Computed values

Task: estimate the r2SCAN result for AlPtSc2 [P4/mmm, No. 123].
Answer: mean Bader charge (Sc) 1.51 e, mean Bader charge (Pt) -2.05 e and mean Bader charge (Al) -0.98 e